Computed values

Q: What does DFT-PBEsol give for CuAl (space group R-3m)?
A: The computed band gap is 0.00 eV.
When CuAl (body-centered orthorhombic) is measured, the band gap is 0 eV (metallic, no gap).

Q: What does r2SCAN+rVV10 with HSE06 band edges give for monoclinic BaBiO3(111) grown on SiC(110) (F-43m)?
A: The band offset VBM(BaBiO3) − VBM(SiC) is 0.58 eV and the band offset CBM(BaBiO3) − CBM(SiC) is -1.05 eV.

Q: What does r2SCAN+rVV10 give for C22H26Br2N2O2 (space group P-1)?
A: The hole effective mass m_h* at 17° from the b* axis is 11 m_0, the effective mass of holes at 20° to the c-axis is 13 m_0 and the m_h* (19° from a*) is 36 m_0.

Task: estimate the DFT-r2SCAN result for crystalline Nb3Mo on top of HfO2, interfacial oxygen 7 nm⁻² (remark: a learned potential made the glass).
Answer: separated-electrode WF 5.312 eV and work of separation W_sep without relaxation 3.647 J/m^2

Q: What does DFT-r2SCAN give for a (110) slab of Cd2ZnSSe2 (space group Cmc2_1) (12.4 Å thick)?
A: The CBM depth below vacuum is 4.44 eV.

Task: estimate the PBEsol+SOC result for Cs2IrF6 (space group P-3m1) (remark: doubtful).
Answer: magnetic moment per atom 0.03 Bohr magnetons per atom

Task: estimate the HSE12 result for neutral antisite Pd on the Y sublattice (Pd_{Y}) in Mg3Y3PdCuAl (space group P3) (27-atom host supercell).
Answer: density of states N(E) averaged over approximately E_F ± 0.4 eV 0.514 states/eV per atom

Q: What does r2SCAN+rVV10 with HSE06 band edges give for 2H-AgAlO2(10-10) covered by rhombohedral PdCoO2(01-12) (remark: this method failed a lab check: a barrier's change between two metals on one substrate)?
A: The Schottky barrier Φ_n is 1.18 eV and the Schottky barrier Φ_p is 1.69 eV.

Q: What does HSE06@PBE give for zinc-blende AlAs (space group F-43m)?
A: The computed minimum direct energy gap is 2.773 eV.
When it is measured, the smallest direct gap is 3.03 eV (zincblende, 300 K, excitonic gap, photoluminescence).

Task: estimate the DFT-PBEsol result for LiYSe2 (space group P4/mmm).
Answer: ΔE_f -1.64 eV atom⁻¹

Task: estimate the DFT-r2SCAN result for a (110) slab of Nb5Mn4P4 (space group I4/m) (outermost layer half a layer of P, subsurface NbMnP).
Answer: vacuum work function 4.20 eV

Task: estimate the r2SCAN with HSE06 band edges result for the O self-interstitial (O_{i}) in ordered Hf0.75Ti0.25O2 (space group P-1).
Answer: number of unpaired electrons per defect of charge +2 0.00, number of unpaired electrons per defect of charge +1 1, number of unpaired electrons per defect of charge 0 0.00 and number of unpaired electrons per defect of charge -2 0.00